- rock-salt SnTe (space group Fm-3m): r²SCAN+rVV10 spectral position of the reflectivity minimum 520 nm, reflectance at the local minimum of the reflection spectrum 66 %
- PtGeBi (space group P2<sub>1</sub>3): r²SCAN spectral position of the reflectivity minimum 550 nm, reflectance at the local minimum of the reflection spectrum 60 %
- Ca<sub>4</sub>Ni<sub>3</sub>Zn (space group Pmm2): r²SCAN spectral position of the reflectivity minimum 500 nm, reflectance at the local minimum of the reflection spectrum 52 %
- Heusler Ni<sub>2</sub>MnSi: r²SCAN spectral position of the reflectivity minimum 650 nm, reflectance at the local minimum of the reflection spectrum 33 %
- ZrNiRhZn (space group I-4m2): r²SCAN spectral position of the reflectivity minimum 520 nm, reflectance at the local minimum of the reflection spectrum 48 %
- GdMgPd (space group P-62m): r²SCAN spectral position of the reflectivity minimum 410 nm, reflectance at the local minimum of the reflection spectrum 42 %
- V<sub>2</sub>CuZn (space group Pmma): r²SCAN spectral position of the reflectivity minimum 580 nm, reflectance at the local minimum of the reflection spectrum 52 %
- ullmannite-type NiSbSe: r²SCAN spectral position of the reflectivity minimum 570 nm, reflectance at the local minimum of the reflection spectrum 46 %
- Mg<sub>3</sub>RhAl<sub>3</sub>Ge<sub>2</sub> (space group P-62m): r²SCAN spectral position of the reflectivity minimum 480 nm, reflectance at the local minimum of the reflection spectrum 47 %
- Nd<sub>2</sub>Cu<sub>2</sub>Cd (space group P4/mbm): r²SCAN spectral position of the reflectivity minimum 460 nm, reflectance at the local minimum of the reflection spectrum 40 %
- MnAlGe (space group Cm): r²SCAN spectral position of the reflectivity minimum 610 nm, reflectance at the local minimum of the reflection spectrum 53 %
- Mg2Ag3Zn (space group Cmmm): r²SCAN spectral position of the reflectivity minimum 580 nm, reflectance at the local minimum of the reflection spectrum 60 %
- La<sub>3</sub>Zr<sub>2</sub>TaN<sub>6</sub> (space group C2/m): r²SCAN spectral position of the reflectivity minimum 480 nm, reflectance at the local minimum of the reflection spectrum 12 %
- NiPd2Se6 (space group C2/m): r²SCAN+rVV10 spectral position of the reflectivity minimum 700 nm, reflectance at the local minimum of the reflection spectrum 52 %
- SrFe<sub>4</sub>Al<sub>8</sub> (space group I4/mmm): r²SCAN spectral position of the reflectivity minimum 520 nm, reflectance at the local minimum of the reflection spectrum 46 %
- Sc<sub>6</sub>Pd<sub>5</sub>Cu (space group Immm): r²SCAN spectral position of the reflectivity minimum 440 nm, reflectance at the local minimum of the reflection spectrum 22 %
- Y<sub>3</sub>In (space group Immm): r²SCAN spectral position of the reflectivity minimum 690 nm, reflectance at the local minimum of the reflection spectrum 48 %
- Hf2Pd3 (space group Cmcm): r²SCAN spectral position of the reflectivity minimum 480 nm, reflectance at the local minimum of the reflection spectrum 33 %
- LiPtAl2 (space group Fm-3m): r²SCAN spectral position of the reflectivity minimum 520 nm, reflectance at the local minimum of the reflection spectrum 5 %
- Ti<sub>3</sub>V<sub>2</sub>Mo<sub>3</sub> (space group Immm): r²SCAN spectral position of the reflectivity minimum 390 nm, reflectance at the local minimum of the reflection spectrum 50 %
- Ba<sub>3</sub>CaPt (space group Pm-3m): r²SCAN spectral position of the reflectivity minimum 460 nm, reflectance at the local minimum of the reflection spectrum 20 %
- Sr<sub>2</sub>NiSn<sub>6</sub> (space group P-3m1): r²SCAN spectral position of the reflectivity minimum 400 nm, reflectance at the local minimum of the reflection spectrum 57 %
- Zr<sub>6</sub>PTe<sub>2</sub> (space group P-62m): r²SCAN spectral position of the reflectivity minimum 430 nm, reflectance at the local minimum of the reflection spectrum 44 %
- Sc5Rh4Ir (space group P4/mmm): r²SCAN spectral position of the reflectivity minimum 410 nm, reflectance at the local minimum of the reflection spectrum 27 %